{"compound": "Fe2Cs2I5Br", "space_group": "Cm, No. 8", "method": "PBEsol", "unit-cell volume [Å³]": 798.9, "number of atoms in the cell": 20}
{"compound": "Zn2Be3O5", "space_group": "R3m, No. 160", "method": "PBEsol", "unit-cell volume (hexagonal axes, 30 atoms) [Å³]": 260.8, "volume per atom [Å³]": 8.694}